PBEsol, harmonic run on TaAu2 [P6/mmm, No. 191], element: Au finished: ratio of upper to lower edge frequency of the lowest phonon band gap (PBEsol, 1 if no gap) = 1, harmonic ZPVE at the GGA-PBEsol level = 22.4 meV atom⁻¹, vibrational contribution to the entropy at T = 298 K from DFT-PBEsol = 122.4 J/(mol K), Au-projected mean phonon frequency from PBEsol = 123 1/cm, average force constant of the Au atoms from DFT-PBEsol = 203 N/m, PBEsol rms displacement of Au along one axis at 0 K = 0.0296 Å
PBEsol, harmonic run on Li5BiS4 [R-3m, No. 166] finished: ratio of upper to lower edge frequency of the lowest phonon band gap (PBEsol, 1 if no gap) = 1, harmonic ZPVE at the GGA-PBEsol level = 48.2 meV atom⁻¹, vibrational contribution to the entropy at T = 298 K from DFT-PBEsol = 246 J/(mol K), constant-volume heat capacity at 298 K (PBEsol, harmonic approximation) = 216 J/(mol K)